Simulation summary

Formula	Symmetry	System	Method	Remark	Result	experimental value
NbTiSi₂As₂	P4mm, no. 99	-	MS1	-	calculated band gap 0.00 eV	-
amorphous Ni68Si27Ta5	-	-	r2SCAN meta-GGA	a learned potential made the glass; not converged	absolute Seebeck coefficient at room temperature 3.6 μV/K	-
HfCdLi₂F₈	I4̄, no. 82	-	r2SCAN+SOC	-	spin-splitting energy ΔE (VB) 16 meV; conduction band spin-splitting energy 0.00 meV	-
V₃TiO₉	Cc, no. 9	-	r2SCAN+U	-	E_f -2.53 eV/atom	-
LaGeBO5	P31	-	HSE06 hybrid DFT	-	calculated lowest direct bandgap 6.10 eV; calculated band gap with SOC 6.09 eV	-
NaTa0.5Sb0.5O3/PbTiO3 on LaGaO3(001)	-	-	a dielectric-dependent hybrid+SOC	-	barrier height for holes going from NaTa₀.₅Sb₀.₅O₃ to PbTiO₃ -1.81 eV; calculated E_g(NaTa₀.₅Sb₀.₅O₃) 5.36 eV; calculated E_g(PbTiO₃) 2.38 eV	-
Rh₆TaTi₅	Immm, no. 71	-	r2SCAN meta-GGA	-	DOS at E_F with SOC 0.55 per eV per atom; cohesion energy calculated with SO coupling 5.97 eV/atom	-
TaMgI₄	R3̄m, no. 166	-	HSE06+D3(BJ)	-	volume per atom 28.6 Å³/atom	-
BiSrO₃	R3̄c, no. 167	-	r2SCAN+SOC	The undoped crystal's own electrons and holes change the coefficient by 10 μV/K or more up to 10²¹ per cm³ at 300 K, up to 10²¹ at 600 K and up to 10²¹ at 900 K, and the second set's often at heavier doping and lower temperature too. Those values hang on the overlap, and on giving electrons and holes the same relaxation time. r2SCAN can close a real gap. HSE06 gives these bands no gap	intrinsic Seebeck coefficient along the a axis at room temperature 4 μV/K; intrinsic Seebeck coefficient along the a axis at 600 K 6 μV/K; intrinsic Seebeck coefficient along the a axis at 900 K 4 μV/K; intrinsic S_cc(300 K) 7 μV/K; intrinsic S_cc(600 K) 10 μV/K; intrinsic S_cc(900 K) 9 μV/K	-
BeZn₃O₄	I4̄2m, no. 121	(102)-oriented surface	r2SCAN meta-GGA	-	surface IP 6.34 eV	-
As₂TeSe₂	R3m, no. 160	-	HSE06 hybrid DFT	-	calculated band gap 0.86 eV	As2TeSe2 (amorphous): optical gap = 1.0 eV (298 K, glass; edge at 15% transmission, 0.178 cm thick (absorption about 8 cm-1), optical transmission)
potassium cyanide	Cc, no. 9	under 1.5 GPa pressure	DFT (PBEsol)	-	volume per atom 20.3 Å³/atom	-
MgAcGeI	R3̄m, no. 166	-	r2SCAN+SOC	-	spin-splitting energy ΔE (VB) 0.00 meV; spin-splitting parameter α of the valence band 0.00 eV Å; conduction band spin-splitting energy 0.00 meV; spin-splitting coefficient α_CB 0.00 eV Å	-
Pd₁₄MnW	P4/mmm, no. 123	neutral tungsten-on-palladium antisite (site 4 of 5), calculated in a cell of 32 atoms	HISS	-	highest spin moment of any atom 4.485 μB	-
tetragonal La₂O₂Te(101) on monoclinic HfSe₃(101), coincidence cell 2	-	-	r2SCAN+rVV10	-	work of separation per unit area 0.544 J/m^2; smallest cross-interface atomic separation 2.89 Å; interface dipole -2.63 eV	-
VInSe₂	P6̄m2, no. 187	-	DFT (PBEsol)	without LO-TO splitting	highest-frequency Γ mode without LO–TO splitting 384 1/cm	-
a-(La₂O₃)₀.₄₅(Bi₂O₃)₀.₃₅₁(HfO₂)₀.₁₉₈	-	-	r2SCAN+rVV10	a learned potential made the glass; this method failed its lab check; its conductivities tend to be low	κ_AF at 100 K 0.348 W/(m·K); κ_AF at 150 K 0.455 W/(m·K); κ_AF at 200 K 0.529 W/(m·K); κ_AF at 250 K 0.577 W/(m·K); κ_AF at 400 K 0.648 W/(m·K); κ_AF at 500 K 0.668 W/(m·K)	-
Co₄BiO₈	C2/m, no. 12	-	r2SCAN+U	-	CBM effective mass 9.90 mₑ	-
Al/AlN(101̄0) stack	-	-	r2SCAN meta-GGA	-	interface energy per unit area 1.74 J/m^2	-
Sn₃Ir₂Sc₃	P6̄2m, no. 189	-	PET-OMat-S (machine-learned potential)	without LO-TO splitting	highest-frequency Γ mode without LO–TO splitting 237 1/cm	-
In₂Ni₂Mg	P3̄m1, no. 164	-	r2SCAN meta-GGA	-	Im ε_inter at ħω = 3 eV 14; Im ε_inter at ħω = 5 eV 7.7	-
PdFeZr₂Sb₂	I4̄2d, no. 122	-	r2SCAN+SOC	The undoped crystal's own electrons and holes change the coefficient by 10 μV/K or more up to 10¹⁸ per cm³ at 600 K and up to 10¹⁹ at 900 K, and the second set's often at heavier doping and lower temperature too. Those values, of which some even have their sign reversed, hang on the gap, and on giving electrons and holes the same relaxation time. HSE06 gives these bands a gap of 1.12 eV	intrinsic σ/τ at 600 K 0.0034 ×10¹⁸ per Ω m s; intrinsic σ/τ at 900 K 0.096 ×10¹⁸ per Ω m s	-
Ba₂N₂I	C2/c, no. 15	-	r2SCAN+rVV10	without LO-TO splitting	highest-frequency Γ mode without LO–TO splitting 1265 1/cm	-
Sn₂GeF₈	C2/m, no. 12	positive charge carriers (holes)	HSE06+SOC	-	thermopower at room temperature for a doping level of 1e+18 cm⁻³ 734 μV/K; thermopower at room temperature for a doping level of 1e+19 cm⁻³ 535 μV/K; thermopower at room temperature for a doping level of 1e+20 cm⁻³ 338 μV/K; thermopower at room temperature for a doping level of 1e+21 cm⁻³ 149 μV/K	-